r2SCAN run on NaIrIO6 (P312, No. 149) finished: formation energy = -0.8 eV per atom
r2SCAN run on BaAu2In (P63/mmc) finished: interband ε2 (3 eV) = 5.1, interband ε2 (5 eV) = 5.1
r2SCAN run on La3Cu9Ga2 (Immm, No. 71) finished: reflectance (450 nm) = 54 %, reflectance (550 nm) = 59 %, reflectance (633 nm) = 63 %, reflectance (650 nm) = 64 %
r2SCAN run on Ag5Sn (C2) finished: bulk modulus = 94 GPa
r2SCAN run on YScW2N6 (C2/c, No. 15) finished: isochoric specific heat at 298 K = 0.310 J/(g K)
HSE06 run on CeGdS2 (R-3m, No. 166) finished: theoretical band gap = 0.0 eV
r2SCAN run on Y2W3Si4 (P21/c) finished: resistivity times mean free path along worst axis = 67.2 ×10⁻¹⁶ Ω m²
HSE06 run on M-YTaO4 (C2/c, No. 15), O-site N (N_O), 8f site, fractional coordinates 0.24, 0.47, 0.21 finished: transition level above valence band (+3/+2) = 1.19 eV, transition level below conduction band (+3/+2) = 4.52 eV